First-principles data

Compound; Space group; Case; Functional; Remark; Surface formation energy [J/m^2]
monoclinic magnesium cadmium telluride (MgCd₃Te₄); Cm, monoclinic; (010)-oriented surface, 6.9 Å thick film; r2SCAN; -; 0.3
chalcopyrite P₂SnZn(102); -; -; r²SCAN+rVV10; -; 1.0
cubic cesium rubidium potassium antimonide (CsRbKSb); F4̄3m, cubic; (311)-oriented surface; r²SCAN+rVV10; may be polar; 0.4
rhombohedral potassium sodium yttrium iodide (KNa₂YI₆); R3, rhombohedral; (011̄5)-oriented surface; r²SCAN+rVV10; -; 0.2
hexagonal YMgPt intermetallic; P6̄2m, hexagonal; (213̄0)-oriented surface; r2SCAN; -; 1.2
orthorhombic tantalum germanide (Ta₂Ge); Pnma, orthorhombic; (100)-oriented surface, terminated by half a layer of Ge, with Ta beneath; r2SCAN; -; 2.6
monoclinic rubidium chromium selenide (Rb₆Cr₂Se₇); C2, monoclinic; (110)-oriented surface; r²SCAN+rVV10; -; 0.3
monoclinic B₈O₂Sc₅Ti(001); P2/m, monoclinic; -; r2SCAN; -; 2.1